{"formula": "AgAuSc₂", "sg": "P4/mmm", "xc": "DFT-PBEsol", "unit cell volume [Å³]": 76.42, "number of formula units Z": 1}
{"formula": "Co₄Ge₅Ta", "sg": "P4/mmm", "xc": "DFT-r2SCAN", "unit cell volume [Å³]": 130.3, "number of formula units Z": 1}
{"formula": "Rb3TaTe4", "sg": "I-43m", "xc": "DFT-HSE06", "volume of the conventional unit cell (16 atoms) [Å³]": 708.7, "volume per atom [Å³]": 44.30}
{"formula": "Al₂As₂In₂NP", "sg": "Amm2", "xc": "PET-OMat-S (machine-learned potential)", "volume of the unit cell (16 atoms) [Å³]": 348.7}
{"formula": "gallium bismuthide (GaBi)", "sg": "Pm3̄m", "xc": "MACE-MPA-0 (machine-learned potential)", "volume of the conventional unit cell (2 atoms) [Å³]": 51.12, "volume per atom [Å³]": 25.56}
{"formula": "silver(I) phosphate (Ag₃PO₄)", "sg": "P3̄m1", "xc": "DFT-r2SCAN", "cell volume (Z = 2) [Å³]": 221.0, "volume per atom [Å³]": 13.81}
{"formula": "IrLaZn", "sg": "P6̄m2", "xc": "DFT-r2SCAN", "cell volume (Z = 1) [Å³]": 65.89}
{"formula": "Pd7SnGe2", "sg": "I4/mmm", "xc": "DFT-r2SCAN", "unit-cell volume [Å³]": 324.0, "number of formula units Z": 2, "volume per atom [Å³]": 16.20}
{"formula": "MnPt₅", "sg": "Cmmm", "xc": "DFT-r2SCAN", "unit cell volume [Å³]": 181.2, "number of formula units Z": 2, "volume per atom [Å³]": 15.10}
{"formula": "antiperovskite Mg₃NSb", "xc": "PET-OMAD-S (machine-learned potential)", "cell volume (Z = 1) [Å³]": 81.60}
{"formula": "PdCuSbO", "sg": "P4/nmm", "xc": "r2SCAN+SOC", "cell volume V [Å³]": 145.5, "number of formula units Z": 2, "volume per atom [Å³]": 18.19}
{"formula": "Ge₈Si₃Sn₃", "sg": "Cm", "xc": "GFN1-xTB (tight binding)", "unit-cell volume [Å³]": 706.4, "number of atoms in the cell": 28}
{"formula": "CuMg₃Ni₂", "sg": "Cmmm", "xc": "DFT-PBEsol", "unit-cell volume (12 atoms) [Å³]": 169.0}
{"formula": "Cd2Zn3S4Se", "sg": "R3m", "xc": "PET-OMAD-S (machine-learned potential)", "conventional cell volume (hexagonal axes, 30 atoms) [Å³]": 659.4}
{"formula": "AuIn₂Mg₂", "sg": "Cmmm", "xc": "DFT-PBE", "cell volume V (Z = 2) [Å³]": 223.9}
{"formula": "AsAuK₂", "sg": "Cmcm", "xc": "DFT-PBE", "unit cell volume [Å³]": 488.0, "number of formula units Z": 4}